Within r²SCAN, RbAu(SO4)2 (space group #2) is found to have a Vzz(Rb) of -1.93 ×10²¹ V/m², a (Vxx − Vyy)/Vzz at the Rb site of 0.08, a Rb NQCC (absolute value) of 6.23 MHz, a frequency of the uppermost Rb NQR line of 3.12 MHz, a Vzz(S) of -5.51 ×10²¹ V/m² and a (Vxx − Vyy)/Vzz at the S site of 0.80.
Sn on In's site next to a vacancy of Zn in InGaZnO4 (space group P2/m) (an ordered alloy) was studied in HSE06 (remark: Sn_In–v_Zn can rearrange into a lower defect), where its μ_spin(q = -1) equals 0 Bohr magnetons.
Within r²SCAN, NbMnPt2 (space group #123) is found to have a magnetic polarization J of 0.37 T and an electron spin polarisation at εF of -71 %.
tricesium monoxide (space group #193) was studied in r²SCAN+rVV10 (remark: elastically unstable), where its density equals 2.83 g/cm³.
Ca7RhN6 (space group #72) was studied in r²SCAN, where its rhodium 4d occupation number per atom equals 7.3, its rhodium 4d band centre (filled states only, valence band top at zero) equals -3.78 eV, its nitrogen 2p occupation number per atom equals 4.6 and its nitrogen 2p band centre (filled states only, valence band top at zero) equals -2.03 eV.
Within r²SCAN+rVV10, NiCoMoS4 (space group #160) is found to have a ΔEf of -0.67 eV per atom.
The (100) surface of Yb2(C2O4)(HPO3)2·4H2O (space group P-1) (ending in OH (out of OH2) over H (out of OH2) and O) was studied in r²SCAN, where its height of occupied surface states above the valence-band maximum (VBM) equals 0.27 eV and its azimuthally averaged tensile surface stress equals 0.6 N/m.
Within r²SCAN+rVV10, amorphous Al41Mg27Hf18Si14 oxide (remark: a learned potential made the glass) is found to have a vibrational specific heat (harmonic, T = 100 K) of 0.185 J g⁻¹ K⁻¹, a vibrational specific heat (harmonic, T = 150 K) of 0.305 J g⁻¹ K⁻¹, a vibrational specific heat (harmonic, T = 200 K) of 0.405 J g⁻¹ K⁻¹, a vibrational specific heat (harmonic, T = 250 K) of 0.485 J g⁻¹ K⁻¹, a vibrational specific heat (harmonic, T = 300 K) of 0.547 J g⁻¹ K⁻¹ and a vibrational specific heat (harmonic, T = 400 K) of 0.632 J g⁻¹ K⁻¹.
cobalt hydroxyarsenate (space group #58) was studied in r²SCAN+U, where its ratio of bulk modulus to shear modulus equals 2.49, its vl equals 5.76 km/s, its shear sound velocity equals 2.95 km/s, its mean sound speed equals 3.30 km/s, its Debye temperature equals 429 K and its minimum lattice thermal conductivity equals 1.2 W/(m K).
C36 Laves phase MgNi2 was studied in r²SCAN, where its rigidity modulus equals 68.1 GPa, its Young's modulus (Y) equals 175 GPa, its transverse contraction ratio equals 0.29, its density equals 6.14 g/cm³, its bulk modulus equals 138 GPa and its universal anisotropy factor AU equals 0.11.
Within r²SCAN, NiAlO3 (space group #148) is found to have a lowest ω_opt(Γ) (< 0 if imaginary) of -175.7 1/cm.
R-niobium(V) oxide was studied in r²SCAN, where its band center of the strongest IR absorption equals 706 1/cm, its integrated molar absorption coefficient of the strongest IR band equals 3949 km/mol, its IR intensity summed over all modes equals 13858 km/mol and its highest LO frequency of the IR-active modes equals 988 1/cm.
RbAg(SO4)2 (space group #12) was studied in r²SCAN, where its hull distance equals 17 meV/atom, its cohesive energy equals 4.00 eV per atom and its density equals 3.71 g/cm³.
Within r²SCAN, the MgLaAgSi2(100) surface (space group #119) (4.2-Å-thick slab) is found to have a D(E) averaged from about 0.2 eV below to about 0.2 eV above EF of 0.409 states/eV per atom.
Ba2BiTaO6 (space group R-3) (at 9 GPa) was studied in PBEsol, where its volume equals 14.6 Å³/atom.
Within HSE06, VFe2Co (space group #225) is found to have a calculated band-gap energy of 0.00 eV.